First-principles data

| compound | symmetry | method | result |
|---|---|---|---|
| Y2CrN | C2/m | MACE-MPA-0 (machine-learned potential) | cell volume 156.0 Å³; number of formula units Z 2; volume per atom 19.50 Å³ |
| rhombohedral barium palladium sulfide (Ba2PdS) | R-3m | r2SCAN | unit cell volume (hexagonal axes, Z = 3) 405.5 Å³ |
| ZnSc3AsTe4 | P1 | r2SCAN | unit cell volume 610.4 Å³; number of formula units Z 2 |
| Mg3Se2S | P63/mmc | r²SCAN+rVV10 | cell volume V (12 atoms) 232.6 Å³ |
| orthorhombic tantalum nickel sulfide (Ta2NiS5) | Cmcm | LDA | unit-cell volume (32 atoms) 591.7 Å³ |
| monoclinic Sb4AsTe4Br | Cm | PBE+D3(BJ) | volume of the conventional unit cell (20 atoms) 602.5 Å³ |
| tetragonal magnesium nickel oxide (Mg7NiO8) | P4/mmm | rigid-ion Morse (force field) | unit cell volume 151.8 Å³; number of atoms in the cell 16 |
| Ag2ZnSiSe2S2 | C2 | r2SCAN | unit-cell volume (16 atoms) 357.7 Å³; volume per atom 22.35 Å³ |
| orthorhombic barium iron fluoride (Ba2FeF6) | Cmce | r²SCAN+U | conventional cell volume 649.1 Å³; number of formula units Z 4 |
| monoclinic hafnium selenide (HfSe2) | C2/m | r²SCAN+D3(BJ) | unit cell volume 455.4 Å³; number of atoms in the cell 18; volume per atom 25.30 Å³ |
| rhombohedral Sr2AsI | R-3m | r2SCAN | cell volume V (hexagonal axes, Z = 3) 434.1 Å³ |
| tetragonal K2MoOF5 | I4mm | BEEF-vdW | cell volume 321.7 Å³; number of atoms in the cell 18 |
| cubic Ca-La-Ag-Cu compound CaLaAgCu | F-43m | PET-OMat-S (machine-learned potential) | volume of the conventional unit cell (Z = 4) 401.5 Å³ |
| orthorhombic NaTaO3 | Pnma | r2SCAN | cell volume (Z = 4) 234.0 Å³ |
| cubic CsPbF3 | - | r2SCAN | unit-cell volume 112.8 Å³; number of formula units Z 1 |
| CuAuCdSnTe4 | I-4 | r2SCAN | unit-cell volume 506.8 Å³; number of atoms in the cell 16 |